Ag2TcCl6 in R-3
functional: r²SCAN+rVV10
electron density of states mass: 4.7 m_e
effective density of conduction states at 300 K: 2.6e+20 per cm³
distance to the next conduction band of its spin: 0.08 eV
hole mass: 3.9 m_e
hole density of states mass: 4.2 m_e
effective density of valence states at 300 K: 2.2e+20 per cm³

zirconium palladium silicide (Zr₂PdSi₂) in Immm
functional: HSE06 hybrid DFT
density of states within about 0.2 eV of the Fermi level: 0.447 states/eV per atom
shear modulus (Hill average): 101.9 GPa
Young's modulus (Hill average): 253.0 GPa
Poisson's ratio (Hill average): 0.242
longitudinal speed of sound in a polycrystal: 6.637 km/s
transverse speed of sound in a polycrystal: 3.873 km/s

cubic tin tungstate
functional: r2SCAN meta-GGA
strongest infrared line: 861 cm-1
strongest infrared line's intensity: 1478 km/mol
total infrared intensity: 5124 km/mol
highest polar longitudinal frequency: 972 cm-1

strontium copper sulfide (Sr₂Cu₂S₃) in C2/m
functional: HSE06 + spin-orbit coupling
undoped conductivity over relaxation time (900 K): 9.3e-05 ×10¹⁸ per Ω m s